## InSn (P-6m2), (11-20) surface, 14.6 Å film
rVV10 results
remark: doubtful: the cells may differ in a second way, such as a distortion that only some of them made, so their differences needn't come from the stated change
work function φ: 4.21 eV

## Na2O12Te3Ti (C2/m, #12)
r²SCAN results
O 2p orbital occupancy per atom: 5.0
mean energy of the filled oxygen 2p states measured from the valence band edge: -2.45 eV

## calcium monosulfide, vacancy-mediated S self-diffusion, rock-salt, q=+2
HSE06 results
remark: not checked against measurements
single-hop diffusion barrier at the shortest hop distance of 4.03 Å: 1.89 eV

## sulvanite-type Cu3VTe4 (P-43m), interstitial Te
r²SCAN+rVV10 with HSE06 band edges results
remark: further charges may be stable
number of unpaired spins in charge state +2: 0.00
number of unpaired spins in charge state +1: 1
number of unpaired spins in charge state -1: 1

## Fe2Ni3Cu (P4/mmm), (110) surface, 5.3 Å film
r²SCAN results
density of electronic states g(E) within roughly 0.2 eV on either side of the Fermi level: 0.814 states/eV per atom
max. atomic spin moment ms: 3.269 μ_B

## AlHo2 (Pnma, #62)
r²SCAN results
shear modulus: 32.9 GPa
Young's modulus: 83.2 GPa
Poisson's ratio: 0.27
D_calc: 7.69 g/cm^3
bulk modulus: 58.6 GPa
universal anisotropy: 0.45

## geminite (CuHAsO4·H2O)
r²SCAN+rVV10 results
convex hull distance ΔE_hull: 0.0 meV/atom
E_coh: 3.96 eV per atom
D_calc: 3.73 g/cm^3
experiment: density = 3.65 g/cm³

## Ga2MgPt4Zn (R-3m, #166)
r²SCAN results
reflectivity at 450 nm: 37 %
reflectivity at 550 nm: 48 %
reflectivity at 633 nm: 62 %
reflectivity at 650 nm: 64 %